Simulation summary

r2SCAN+U run on monoclinic Cu3CrF8 (C2) finished: volume = 12.9 Å³ per atom
PET-OMat-S (machine-learned potential) run on tetragonal Ti4Fe (I4/m), under 12 GPa pressure finished: lowest optical phonon at the zone centre (negative if imaginary) = 81.38 cm⁻¹